Computed values

At the r2SCAN+rVV10 level, K2NaSnAs2 (Ibam) shows a ħω_p of 2.11 eV, an rms electron group velocity at EF of 4.48 ×10⁵ m/s, an interconnect figure of merit ρλ of 50.4 ×10⁻¹⁶ Ω m², an ωp,min of 0.90 eV, a largest principal plasma frequency of 2.97 eV and a ρλ product along the best axis of 26.1 ×10⁻¹⁶ Ω m².

At the r2SCAN level, monoclinic ordered W0.2Mo0.8 (C2/m) shows a ħω_p of 7.89 eV, an rms electron group velocity at EF of 8.60 ×10⁵ m/s, an interconnect figure of merit ρλ of 7.19 ×10⁻¹⁶ Ω m², an ωp,min of 7.62 eV, a largest principal plasma frequency of 8.15 eV and a ρλ product along the best axis of 6.64 ×10⁻¹⁶ Ω m².

According to r2SCAN+rVV10, C10H4AgN2S8 (Pnnm) has a ħω_p of 0.81 eV, an rms electron group velocity at EF of 2.28 ×10⁵ m/s, an interconnect figure of merit ρλ of 169 ×10⁻¹⁶ Ω m², an ωp,min of 0.12 eV, a largest principal plasma frequency of 1.38 eV and a ρλ product along the best axis of 58.6 ×10⁻¹⁶ Ω m².

At the r2SCAN level, hexagonal LiYbPb (P-6m2) shows a ħω_p of 1.28 eV, an rms electron group velocity at EF of 0.99 ×10⁵ m/s, an interconnect figure of merit ρλ of 49.5 ×10⁻¹⁶ Ω m², an ωp,min of 1.00 eV, a largest principal plasma frequency of 1.40 eV and a ρλ product along the best axis of 40.3 ×10⁻¹⁶ Ω m².

According to r2SCAN, Gd2RuGa6 (Fm-3m) has a ħω_p of 3.21 eV, an rms electron group velocity at EF of 3.73 ×10⁵ m/s and an interconnect figure of merit ρλ of 19.9 ×10⁻¹⁶ Ω m².

According to r2SCAN, monoclinic La4Ag3Au (Pm) has a ħω_p of 2.32 eV, an rms electron group velocity at EF of 3.11 ×10⁵ m/s, an interconnect figure of merit ρλ of 31.0 ×10⁻¹⁶ Ω m², an ωp,min of 2.17 eV, a largest principal plasma frequency of 2.43 eV and a ρλ product along the best axis of 29.2 ×10⁻¹⁶ Ω m².

According to r2SCAN, orthorhombic V2FeCoP2 (Pmc2_1) has a ħω_p of 0.76 eV, an rms electron group velocity at EF of 1.05 ×10⁵ m/s, an interconnect figure of merit ρλ of 95.6 ×10⁻¹⁶ Ω m², an ωp,min of 0.56 eV, a largest principal plasma frequency of 0.95 eV and a ρλ product along the best axis of 63.5 ×10⁻¹⁶ Ω m².

According to r2SCAN, Zr5Rh2In4 (Pbam) has a ħω_p of 2.53 eV, an rms electron group velocity at EF of 4.47 ×10⁵ m/s, an interconnect figure of merit ρλ of 35.7 ×10⁻¹⁶ Ω m², an ωp,min of 1.03 eV, a largest principal plasma frequency of 3.99 eV and a ρλ product along the best axis of 15.0 ×10⁻¹⁶ Ω m².

At the r2SCAN level, BaAg6Au6 (Immm) shows a ħω_p of 5.12 eV, an rms electron group velocity at EF of 8.79 ×10⁵ m/s, an interconnect figure of merit ρλ of 17.3 ×10⁻¹⁶ Ω m², an ωp,min of 4.86 eV, a largest principal plasma frequency of 5.50 eV and a ρλ product along the best axis of 15.4 ×10⁻¹⁶ Ω m².

According to r2SCAN, monoclinic Zr2Ni2P3 (C2/m) has a ħω_p of 2.58 eV, an rms electron group velocity at EF of 3.24 ×10⁵ m/s, an interconnect figure of merit ρλ of 26.3 ×10⁻¹⁶ Ω m², an ωp,min of 2.49 eV, a largest principal plasma frequency of 2.68 eV and a ρλ product along the best axis of 23.0 ×10⁻¹⁶ Ω m².

According to r2SCAN, ScAgAu4 (C2/m) has a ħω_p of 5.18 eV, an rms electron group velocity at EF of 6.77 ×10⁵ m/s, an interconnect figure of merit ρλ of 13.2 ×10⁻¹⁶ Ω m², an ωp,min of 4.69 eV, a largest principal plasma frequency of 5.53 eV and a ρλ product along the best axis of 11.8 ×10⁻¹⁶ Ω m².

At the r2SCAN level, cubic TaNiPtZn (F-43m) shows a ħω_p of 4.19 eV, an rms electron group velocity at EF of 3.61 ×10⁵ m/s and an interconnect figure of merit ρλ of 10.6 ×10⁻¹⁶ Ω m².

At the r2SCAN+U level, orthorhombic CrTaO5 (Pnma) shows a ħω_p of 0.83 eV, an rms electron group velocity at EF of 1.62 ×10⁵ m/s, an interconnect figure of merit ρλ of 125 ×10⁻¹⁶ Ω m², an ωp,min of 0.66 eV, a largest principal plasma frequency of 1.00 eV and a ρλ product along the best axis of 85.4 ×10⁻¹⁶ Ω m².

According to r2SCAN, monoclinic Li3CeU2S6 (C2/m) has a ħω_p of 0.97 eV, an rms electron group velocity at EF of 2.48 ×10⁵ m/s, an interconnect figure of merit ρλ of 144 ×10⁻¹⁶ Ω m², an ωp,min of 0.55 eV, a largest principal plasma frequency of 1.21 eV and a ρλ product along the best axis of 88.4 ×10⁻¹⁶ Ω m².

According to r2SCAN, orthorhombic ordered Ba0.5Ca0.5Cu5 (Pmmm) has a ħω_p of 4.41 eV, an rms electron group velocity at EF of 5.01 ×10⁵ m/s, an interconnect figure of merit ρλ of 14.5 ×10⁻¹⁶ Ω m², an ωp,min of 3.57 eV, a largest principal plasma frequency of 5.61 eV and a ρλ product along the best axis of 10.2 ×10⁻¹⁶ Ω m².

At the r2SCAN level, orthorhombic Ti5VGa6 (Immm) shows a ħω_p of 3.22 eV, an rms electron group velocity at EF of 3.56 ×10⁵ m/s, an interconnect figure of merit ρλ of 18.2 ×10⁻¹⁶ Ω m², an ωp,min of 2.64 eV, a largest principal plasma frequency of 3.66 eV and a ρλ product along the best axis of 14.3 ×10⁻¹⁶ Ω m².

At the r2SCAN level, hexagonal Zr4AuSnC2 (P-6m2) shows a ħω_p of 3.61 eV, an rms electron group velocity at EF of 3.84 ×10⁵ m/s, an interconnect figure of merit ρλ of 17.1 ×10⁻¹⁶ Ω m², an ωp,min of 2.42 eV, a largest principal plasma frequency of 4.07 eV and a ρλ product along the best axis of 14.1 ×10⁻¹⁶ Ω m².

According to r2SCAN, Zr6RuZn (I4/mmm) has a ħω_p of 2.98 eV, an rms electron group velocity at EF of 3.17 ×10⁵ m/s, an interconnect figure of merit ρλ of 19.1 ×10⁻¹⁶ Ω m², an ωp,min of 2.45 eV, a largest principal plasma frequency of 3.21 eV and a ρλ product along the best axis of 16.6 ×10⁻¹⁶ Ω m².

At the r2SCAN level, hexagonal Ti2GaN (P6_3/mmc) shows a ħω_p of 3.81 eV, an rms electron group velocity at EF of 4.21 ×10⁵ m/s, an interconnect figure of merit ρλ of 15.3 ×10⁻¹⁶ Ω m², an ωp,min of 3.77 eV, a largest principal plasma frequency of 3.84 eV and a ρλ product along the best axis of 13.9 ×10⁻¹⁶ Ω m².

At the r2SCAN level, EuPdPtAl2 (P4/nmm) shows a ħω_p of 3.77 eV, an rms electron group velocity at EF of 3.92 ×10⁵ m/s, an interconnect figure of merit ρλ of 14.9 ×10⁻¹⁶ Ω m², an ωp,min of 3.06 eV, a largest principal plasma frequency of 4.08 eV and a ρλ product along the best axis of 12.3 ×10⁻¹⁶ Ω m².

According to r2SCAN, tetragonal Tb9Sb5O5 (P4/n) has a ħω_p of 2.24 eV, an rms electron group velocity at EF of 4.34 ×10⁵ m/s, an interconnect figure of merit ρλ of 46.5 ×10⁻¹⁶ Ω m², an ωp,min of 1.08 eV, a largest principal plasma frequency of 2.63 eV and a ρλ product along the best axis of 34.7 ×10⁻¹⁶ Ω m².

At the r2SCAN level, Nb4Ge2C (Pbam) shows a ħω_p of 3.00 eV, an rms electron group velocity at EF of 3.32 ×10⁵ m/s, an interconnect figure of merit ρλ of 21.6 ×10⁻¹⁶ Ω m², an ωp,min of 2.60 eV, a largest principal plasma frequency of 3.56 eV and a ρλ product along the best axis of 18.5 ×10⁻¹⁶ Ω m².

According to r2SCAN, cubic NiAsP (P2_13) has a ħω_p of 1.55 eV, an rms electron group velocity at EF of 3.11 ×10⁵ m/s and an interconnect figure of merit ρλ of 67.8 ×10⁻¹⁶ Ω m².

According to r2SCAN, hexagonal Ca2PdAuAs2 (P-6m2) has a ħω_p of 3.88 eV, an rms electron group velocity at EF of 7.72 ×10⁵ m/s, an interconnect figure of merit ρλ of 26.7 ×10⁻¹⁶ Ω m², an ωp,min of 0.44 eV, a largest principal plasma frequency of 4.74 eV and a ρλ product along the best axis of 18.1 ×10⁻¹⁶ Ω m².